Simulation summary

InGa2As3 (Cc), In vacancy by r²SCAN+rVV10 with HSE06 band edges -> zero-phonon line energy E_ZPL for capture of a hole by the defect with charge 0 0.70 eV, relaxation energy for hole capture in charge state 0 0.28 eV, average phonon energy for hole capture in charge state 0 14 meV, lower bound to the Huang-Rhys S factor for hole capture at a centre in charge state 0 19.9, classical NMP hole-capture barrier (initial charge state 0) 0.16 eV, Eem (radiative h⁺ capture, initial charge 0) 0.42 eV
Bi2Si3O9 (P63/m), P_Si by r²SCAN with HSE06 band edges -> zero-phonon line energy E_ZPL for capture of a hole by the defect with charge 0 3.94 eV, relaxation energy for hole capture in charge state 0 1.34 eV, average phonon energy for hole capture in charge state 0 54 meV, lower bound to the Huang-Rhys S factor for hole capture at a centre in charge state 0 24.7, classical NMP hole-capture barrier (initial charge state 0) 1.26 eV, Eem (radiative h⁺ capture, initial charge 0) 2.60 eV
Ba2Mg(BO3)2 (R-3m), Mg_Ba by r²SCAN with HSE06 band edges -> zero-phonon line energy E_ZPL for capture of a hole by the defect with charge -1 4.72 eV, relaxation energy for hole capture in charge state -1 1.34 eV, average phonon energy for hole capture in charge state -1 49 meV, lower bound to the Huang-Rhys S factor for hole capture at a centre in charge state -1 27.6, classical NMP hole-capture barrier (initial charge state -1) 2.13 eV, Eem (radiative h⁺ capture, initial charge -1) 3.38 eV
β-B2O3 (Cmc21), S on O's site, site 4a at 0 0.25 0.93 by r²SCAN with HSE06 band edges -> E_ZPL (electron capture, initial charge +1) 8.26 eV, Franck-Condon shift dFC for capture of an electron by a center of charge +1 1.11 eV, average phonon energy ⟨ħω⟩ for electron trapping at a defect of charge +1 111 meV, lower-bound Huang-Rhys factor for capture of an electron by the defect with charge +1 10.0, PL peak position for radiative electron capture by the +1 charge state 7.15 eV
BaHgSe2 (Pmc21), V_Hg, site 2b at 0.5 0.14 0.51 by r²SCAN+rVV10 with HSE06 band edges -> E_ZPL (electron capture, initial charge -1) 0.79 eV, Franck-Condon shift dFC for capture of an electron by a center of charge -1 0.51 eV, average phonon energy ⟨ħω⟩ for electron trapping at a defect of charge -1 14 meV, lower-bound Huang-Rhys factor for capture of an electron by the defect with charge -1 36.9, classical barrier height Eb for radiationless electron capture at defect charge -1 0.04 eV
β-trisilicon tetranitride, S_N, site 2c at 1/3 2/3 0.25 by r²SCAN with HSE06 band edges -> zero-phonon line energy E_ZPL for capture of a hole by the defect with charge -1 3.77 eV, relaxation energy for hole capture in charge state -1 1.15 eV, average phonon energy for hole capture in charge state -1 72 meV, classical NMP hole-capture barrier (initial charge state -1) 1.50 eV, Eem (radiative h⁺ capture, initial charge -1) 2.62 eV, FWHM at 300 K of the luminescence from hole capture by a centre of charge -1 0.72 eV
magnesia, N_i by r²SCAN with HSE06 band edges -> zero-phonon line energy E_ZPL for capture of a hole by the defect with charge -1 3.94 eV, relaxation energy for hole capture in charge state -1 1.52 eV, Eem (radiative h⁺ capture, initial charge -1) 2.42 eV, FWHM at 300 K of the luminescence from hole capture by a centre of charge -1 0.87 eV
thorium nitride bromide (P4/nmm), V_Th by r²SCAN+rVV10 with HSE06 band edges -> zero-phonon line energy E_ZPL for capture of a hole by the defect with charge 0 2.03 eV, relaxation energy for hole capture in charge state 0 1.02 eV, average phonon energy for hole capture in charge state 0 104 meV, classical NMP hole-capture barrier (initial charge state 0) 0.25 eV, Eem (radiative h⁺ capture, initial charge 0) 1.01 eV, FWHM at 300 K of the luminescence from hole capture by a centre of charge 0 0.78 eV
anhydrite (CaSO4) (Cmcm), interstitial Cu by r²SCAN with HSE06 band edges (remark: further charges may be stable) -> zero-phonon line energy E_ZPL for capture of a hole by the defect with charge -1 5.04 eV, relaxation energy for hole capture in charge state -1 1.90 eV, average phonon energy for hole capture in charge state -1 50 meV, classical NMP hole-capture barrier (initial charge state -1) 1.30 eV, Eem (radiative h⁺ capture, initial charge -1) 3.14 eV, FWHM at 300 K of the luminescence from hole capture by a centre of charge -1 0.84 eV
LiHo3Ge2O8F2 (C2/c), V_F by r²SCAN with HSE06 band edges (remark: further charges may be stable) -> zero-phonon line energy E_ZPL for capture of a hole by the defect with charge 0 4.90 eV, average phonon energy for hole capture in charge state 0 47 meV, Eem (radiative h⁺ capture, initial charge 0) 3.67 eV
stannite Cu2ZnSiS4 (I-42m), Si vacancy by r²SCAN with HSE06 band edges -> zero-phonon line energy E_ZPL for capture of a hole by the defect with charge -2 1.39 eV, relaxation energy for hole capture in charge state -2 0.08 eV, Eem (radiative h⁺ capture, initial charge -2) 1.31 eV, FWHM at 300 K of the luminescence from hole capture by a centre of charge -2 0.15 eV
Al7BN8 (Cm), N_B by r²SCAN with HSE06 band edges -> E_ZPL (electron capture, initial charge 0) 3.11 eV, Franck-Condon shift dFC for capture of an electron by a center of charge 0 2.58 eV, average phonon energy ⟨ħω⟩ for electron trapping at a defect of charge 0 46 meV, lower-bound Huang-Rhys factor for capture of an electron by the defect with charge 0 56.7, classical barrier height Eb for radiationless electron capture at defect charge 0 0.03 eV
defect chalcopyrite ZnGa2S4 (I-4), N on S's site by r²SCAN with HSE06 band edges -> E_ZPL (electron capture, initial charge 0) 2.16 eV, Franck-Condon shift dFC for capture of an electron by a center of charge 0 0.55 eV, average phonon energy ⟨ħω⟩ for electron trapping at a defect of charge 0 35 meV, lower-bound Huang-Rhys factor for capture of an electron by the defect with charge 0 15.7, classical barrier height Eb for radiationless electron capture at defect charge 0 1.18 eV, PL peak position for radiative electron capture by the 0 charge state 1.61 eV
tetragonal germanium oxide, Ge_i by r²SCAN with HSE06 band edges (remark: further charges may be stable) -> zero-phonon line energy E_ZPL for capture of a hole by the defect with charge +2 1.95 eV, relaxation energy for hole capture in charge state +2 1.28 eV, average phonon energy for hole capture in charge state +2 71 meV, lower bound to the Huang-Rhys S factor for hole capture at a centre in charge state +2 18.1, classical NMP hole-capture barrier (initial charge state +2) 0.09 eV
Sc2(SeO3)3 (P63/m), F on O's site, site 12i at 0.17 0.75 0.58 by r²SCAN with HSE06 band edges -> E_ZPL (electron capture, initial charge +1) 3.01 eV, Franck-Condon shift dFC for capture of an electron by a center of charge +1 1.90 eV, average phonon energy ⟨ħω⟩ for electron trapping at a defect of charge +1 53 meV, lower-bound Huang-Rhys factor for capture of an electron by the defect with charge +1 35.7, classical barrier height Eb for radiationless electron capture at defect charge +1 0.16 eV, PL peak position for radiative electron capture by the +1 charge state 1.10 eV
CaAlTaO5 (C2/c), O vacancy, site 8f at 0.19 0.44 0.91 by r²SCAN with HSE06 band edges -> zero-phonon line energy E_ZPL for capture of a hole by the defect with charge 0 3.78 eV, relaxation energy for hole capture in charge state 0 1.34 eV, average phonon energy for hole capture in charge state 0 64 meV, lower bound to the Huang-Rhys S factor for hole capture at a centre in charge state 0 21.0, classical NMP hole-capture barrier (initial charge state 0) 1.10 eV, Eem (radiative h⁺ capture, initial charge 0) 2.43 eV